{"formula": "orthorhombic RuIrGaAl", "sg": "Pmmm", "case": "99Ru Mössbauer effect", "xc": "r2SCAN", "isomeric shift of ruthenium referred to Ru metal [mm/s]": -0.55, "quadrupole coupling eQV_zz at the Ru site [mm/s]": -0.34, "V_zz at the Ru nucleus [×10²¹ V/m²]": -4.36, "asymmetry parameter of the electric field gradient at Ru": 0.29}
{"formula": "cubic Y4AuAl12", "sg": "Im-3m", "xc": "r2SCAN", "interband contribution to ε_2 at 0.5 eV": 101, "interband contribution to ε_2 at 0.75 eV": 43, "interband contribution to ε_2 at 1 eV": 37, "interband contribution to ε_2 at 1.25 eV": 34, "interband contribution to ε_2 at 1.5 eV": 33, "interband contribution to ε_2 at 2 eV": 29}
{"formula": "monoclinic K3EuV2O8", "sg": "P21/m", "xc": "r2SCAN shifted to the HSE06 gap", "long-wavelength limit of the optical refractive index n_∞": 1.80, "high-frequency relative permittivity": 3.25, "n(589 nm)": 1.84, "long-wavelength birefringence": 0.023, "refractive-index anisotropy at 589 nm": 0.033, "V-number": 30}
{"formula": "CsTlRuBr6", "sg": "F-43m", "xc": "r2SCAN", "average DOS within approximately ±0.2 eV of the Fermi level [states/eV per atom]": 0.700, "near-E_F spin polarization [%]": -100, "largest local spin magnetic moment μ_spin [Bohr magnetons]": 1.469}
{"formula": "monoclinic Cs2UO2Br4 (cesium uranyl bromide)", "sg": "C2/m", "xc": "r2SCAN", "lowest q = 0 optical phonon frequency ν_opt (minus sign if imaginary) [cm⁻¹]": 33.54, "relative permittivity ε_r (electronic contribution, averaged over directions)": 2.994, "long-wavelength index of refraction (isotropic average)": 1.730}
{"formula": "rhombohedral K3Ag3As2", "sg": "R-3m", "case": "Mn on the Ag site (MnAg)", "xc": "r2SCAN+rVV10 with HSE06 band edges", "no-phonon line energy for hole trapping by the defect in charge state 0 [eV]": 0.89, "relaxation energy for hole capture in charge state 0 [eV]": 0.13, "vertical emission energy for radiative hole capture by the 0 state [eV]": 0.75, "300 K emission peak width (FWHM) for capture of a VBM hole by the 0 charge state [eV]": 0.20}
{"formula": "orthorhombic Li4AsF", "sg": "Cmc21", "xc": "r2SCAN", "V_zz at the As nucleus [×10²¹ V/m²]": 4.08, "asymmetry parameter of the electric field gradient at As": 0.36, "unsigned quadrupole coupling constant (QCC) of As [MHz]": 30.7, "frequency of the uppermost As NQR line [MHz]": 15.7, "V_zz at the F nucleus [×10²¹ V/m²]": 0.56, "asymmetry parameter of the electric field gradient at F": 0.62}
{"formula": "tetragonal Y2PdAg", "sg": "P4/mmm", "xc": "r2SCAN", "hyperbolic bandwidth [eV]": 0.00, "average interband ε₂ between 800 and 2500 nm": 14}
{"formula": "rhombohedral LuZrO3F", "sg": "R3m", "xc": "r2SCAN", "calculated band gap [eV]": 4.30}
{"formula": "Ca2AgAl7", "sg": "P-4m2", "xc": "r2SCAN", "C11 [GPa]": 97.8, "C12 [GPa]": 47.1, "C13 [GPa]": 36.0, "C33 [GPa]": 148, "C44 [GPa]": 43.1, "C66 [GPa]": 34.1}
{"formula": "hexagonal NaSrAs", "sg": "P-62m", "case": "holes", "xc": "r2SCAN+SOC", "maximum power factor per unit relaxation time (PF/τ) for Seebeck magnitudes ≥ 100 μV/K at 300 K [×10¹⁰ W/(m K² s)]": 3.7}
{"formula": "tetragonal AgPtF4", "sg": "I4/mcm", "xc": "r2SCAN", "unsigned on-site spin magnetic moment (Pt, w/ SOC) [Bohr magnetons]": 0.43}
{"formula": "rhombohedral Ti3TeS8", "sg": "R-3m", "xc": "r2SCAN+rVV10 shifted to the HSE06 gap", "calculated absorption edge offset above E_g [eV]": 0.41, "threshold energy for direct absorption of 10 per micrometer [eV]": 1.64, "α_direct at λ = 589 nm [per μm]": 49, "ideal solar cell efficiency for a 0.5 μm thick absorber with direct absorption only [%]": 21.0}
{"formula": "hexagonal BaMnSe3", "sg": "P63/mmc", "xc": "r2SCAN+rVV10", "remark": "elastically unstable", "crystal density [g/cc]": 5.70}
{"formula": "hexagonal NdNi2Al3", "sg": "P6/mmm", "xc": "r2SCAN", "E_f [eV per atom]": -0.62}
{"formula": "orthorhombic Li2IBr·2H2O", "sg": "Pmm2", "xc": "r2SCAN+rVV10 shifted to the HSE06 gap", "refractive index along the a axis at 589 nm": 1.82, "refractive index at 589 nm for light polarized along b": 1.76, "refractive index for 589 nm light polarised parallel to the c-axis": 1.84}